First-principles data

Task: estimate the HSE06 hybrid DFT result for the In–In complex (In<sub>Ga</sub>–In<sub>Ga</sub>) in zinc-blende gallium arsenide.
Answer: binding energy ((In<sub>Ga</sub>–In<sub>Ga</sub>)<sup>0</sup> from In<sub>Ga</sub><sup>0</sup> + In<sub>Ga</sub><sup>0</sup>, isolated defects minus complex) -0.02 eV